MgInN (R$\bar{3}$m) by r2SCAN → magnetic moment 0.00 μB/formula unit
HfFePb2O6 (Fm-3m) by LAK (remark: another spin order may be lower) → magnetic moment 4.0 μB/formula unit
CdI2-type TiTe$_2$ by optB86b-vdW → magnetic moment 0.00 μB/formula unit
Ta$_3$Te (P4/nmm) by rev-vdW-DF2 → magnetic moment 0.00 μB/formula unit
HfMoTc (Cmcm) by r2SCAN+rVV10 → magnetic moment 0.00 μB/formula unit
TbS$_2$ (Cc) by r2SCAN (remark: 4f moments left out) → magnetic moment 0.00 μB/formula unit
FeSnO2F2 (I41md) by r2SCAN+U → magnetic moment 0.00 μB/formula unit
Fr$_2$PtO$_2$ (I4/mmm) by r2SCAN+rVV10 → magnetic moment 0.00 μB/formula unit
Tl$_2$CuHgBr$_6$ (C2/m) by r2SCAN+U+rVV10 → magnetic moment 0.00 μB/formula unit
CaNb$_3$O$_3$ (Pm$\bar{3}$m) by r2SCAN → magnetic moment 0.00 μB/formula unit
Ti$_5$Mn$_7$Sn$_4$ (P$\bar{4}$3m) by r2SCAN → magnetic moment 16.17 μB/formula unit
CsB(OH)4·2H2O (C2) by r2SCAN → magnetic moment 0.00 μB/formula unit
B2 TiCu (Pm$\bar{3}$m) by PBEsol → magnetic moment 0.82 μB/formula unit
BaS2 (C2/c) by r2SCAN+rVV10 → magnetic moment 0.00 μB/formula unit
ScVN$_2$ (P6$_3$/mmc) by r2SCAN+rVV10 → magnetic moment 0.00 μB/formula unit
BaSrTi2N4 (P4mm) by r2SCAN → magnetic moment 0.00 μB/formula unit
CoPtNi2 (P4/mmm) by PBEsol+SOC → magnetic moment 3.47 μB/formula unit
Sc$_2$Ti$_2$N$_3$ (C2/m) by r2SCAN → magnetic moment 0.00 μB/formula unit
Ba2AuAl (Amm2) by r2SCAN → magnetic moment 0.00 μB/formula unit
NiZrSe2 (P3m1) by r2SCAN → magnetic moment 0.00 μB/formula unit
FeV$_2$TeO$_5$ (Cm) by HSE06 (remark: another spin order may be lower) → magnetic moment 5.43 μB/formula unit
Pt$_4$AlSi (P4/nmm) by r2SCAN → magnetic moment 0.00 μB/formula unit
Na$_3$Zn$_4$InF$_{12}$ (Pm) by r2SCAN+rVV10 → magnetic moment 0.00 μB/formula unit
BaOs$_2$As$_2$ (I4/mmm) by LDA → magnetic moment 0.00 μB/formula unit
Mg$_{26}$CdSe$_{27}$ (Fm$\bar{3}$m) by B3LYP → magnetic moment 0.00 μB/formula unit
Ag$_{15}$Cd$_8$ZnGe$_7$BSe$_{32}$ (P1) by HSEsol → magnetic moment 0.00 μB/formula unit
Y17CrZr6O36 (P1) by r2SCAN (remark: the magnetic order is undecided) → magnetic moment 3.0 μB/formula unit
TaPd6Cu5 (Pmmm) by r2SCAN → magnetic moment 0.00 μB/formula unit
gamma-FeO(OH) (Cmc2$_1$) by r2SCAN+U → magnetic moment 0.00 μB/formula unit
zincblende MgSe by r2SCAN → magnetic moment 0.00 μB/formula unit
RbNiBr$_3$ (P6$_3$/mmc) by PBE → magnetic moment 0.00 μB/formula unit
AgMnTe$_2$ (R3m) by HSE06 (remark: not the ground state) → magnetic moment 4.02 μB/formula unit